Q: What does PET-MAD-S 1.6 (machine-learned potential) give for HfTa₂CN₂ [P3m1]?
A: The formation energy is -1.2 eV/atom.